{"compound": "La2NiCoO6", "space_group": "P21/c", "method": "r²SCAN+U shifted to the HSE06 gap", "refractive index n_b at 589 nm": 3.66, "n (λ = 589 nm, E at 3° to c)": 3.79, "refractive index at 589 nm nearly normal to the bc plane": 3.82}